DFT results

| Crystal | Space group | Functional | Result | experimental value |
|---|---|---|---|---|
| CsCo(SO4)2 | P-1 | r2SCAN+U | energy above hull 3 meV/atom; density 3.52 g/cm³ | - |
| CsAcSnS3 | P21/m | r2SCAN+rVV10 | energy above hull 60 meV/atom; cohesive energy 4.48 eV/atom; density 4.48 g/cm³; formation energy with spin-orbit coupling -1.585 eV/atom | - |
| C17H10ClN3O2 | P-1 | r2SCAN+rVV10 | energy above hull 322 meV/atom; cohesive energy 5.38 eV/atom; density 1.66 g/cm³ | - |
| RbNa3Ca4Cl12 | Im-3 | r2SCAN+rVV10 | energy above hull 24 meV/atom; cohesive energy 3.99 eV/atom; density 2.30 g/cm³ | - |
| Ra2PoO | P4/nmm | r2SCAN+rVV10 | energy above hull 0.0 meV/atom; cohesive energy 4.40 eV/atom; density 7.89 g/cm³; formation energy with spin-orbit coupling -2.199 eV/atom | - |
| Rb3SbSe4 | Pnma | r2SCAN+rVV10 | energy above hull 0.0 meV/atom; cohesive energy 3.04 eV/atom; density 4.04 g/cm³; formation energy with spin-orbit coupling -1.031 eV/atom | - |
| Na4MnGe2Se6 | C2 | r2SCAN meta-GGA | energy above hull 2 meV/atom; cohesive energy 3.30 eV/atom; density 4.05 g/cm³ | Na4MnGe2Se6 (monoclinic): density 4.061 g/cm³ (220 K, calculated from X-ray cell) |
| Cs4ICl3 | Cmmm | r2SCAN+rVV10 | energy above hull 58 meV/atom; cohesive energy 3.21 eV/atom; density 3.52 g/cm³; formation energy with spin-orbit coupling -2.145 eV/atom | - |
| Rb3AgMn2Br8 | P-3m1 | r2SCAN+U+rVV10 | energy above hull 64 meV/atom; density 3.84 g/cm³ | - |
| MnSc2Se4 | C2/m | r2SCAN meta-GGA | energy above hull 15 meV/atom; cohesive energy 4.72 eV/atom; density 4.74 g/cm³ | - |
| Pu2Br3Cl | C2/m | r2SCAN+U | energy above hull 0.0 meV/atom; density 6.23 g/cm³ | - |
| C15H13BrO3S | P2_1 | r2SCAN+rVV10 | energy above hull 263 meV/atom; cohesive energy 4.94 eV/atom; density 1.73 g/cm³ | - |
| Mn2CrO4 | P-1 | r2SCAN+U | energy above hull 12 meV/atom; density 4.89 g/cm³ | - |
| NaCl·H2O | Pmma | r2SCAN+rVV10 | energy above hull 14 meV/atom; cohesive energy 3.48 eV/atom; density 1.85 g/cm³ | - |
| KSn2VBr8 | P-1 | r2SCAN+U+rVV10 | energy above hull 54 meV/atom; density 4.23 g/cm³; formation energy with spin-orbit coupling -1.064 eV/atom | - |
| TlCaBiF6 | P-31c | r2SCAN meta-GGA | energy above hull 118 meV/atom; cohesive energy 4.20 eV/atom; density 5.18 g/cm³; formation energy with spin-orbit coupling -2.806 eV/atom | - |